{"compound": "AgLaO2", "space_group": "R-3m", "method": "WC", "unit cell volume (hexagonal axes) [Å³]": 230.8, "number of atoms in the cell": 12}